| Crystal | Space group | System | Functional | Result |
|---|---|---|---|---|
| ordered In0.5Al0.5P | P-4m2 | electron carriers | HSE06 + spin-orbit coupling | thermoelectric power (TEP) at 900 K with doping of 1e+18 per cubic centimetre -640 uV/K; thermoelectric power (TEP) at 900 K with doping of 1e+19 per cubic centimetre -444 uV/K; thermoelectric power (TEP) at 900 K with doping of 1e+20 per cubic centimetre -260 uV/K; thermoelectric power (TEP) at 900 K with doping of 1e+21 per cubic centimetre -115 uV/K |
| MgZn2BeO4 (magnesium zinc beryllium oxide) | I-42m | electron carriers | r²SCAN + spin-orbit coupling | thermoelectric power (TEP) at 900 K with doping of 1e+18 per cubic centimetre -494 uV/K; thermoelectric power (TEP) at 900 K with doping of 1e+19 per cubic centimetre -298 uV/K; thermoelectric power (TEP) at 900 K with doping of 1e+20 per cubic centimetre -126 uV/K |